LiAg$_3$O$_2$ (Ibam, orthorhombic)
functional: r2SCAN
unit-cell volume: 335.5 Å³
number of atoms in the cell: 24

In$_3$S$_4$ (R-3m, rhombohedral)
functional: r2SCAN
conventional cell volume (hexagonal axes): 482.8 Å³
number of atoms in the cell: 21
volume per atom: 22.99 Å³

Cu$_2$GaAlTe$_4$ (Fmm2, orthorhombic)
functional: PBEsol
volume of the conventional unit cell: 858.6 Å³
number of formula units Z: 4

TiIrZnGa (F-43m, cubic)
functional: r2SCAN
unit cell volume: 229.6 Å³
number of atoms in the cell: 16